RPA, on RPBE's structures predicts that the (111) face of ZrPd₃ [No. 221] has a ΔE_H* (RPA) of -0.56 eV.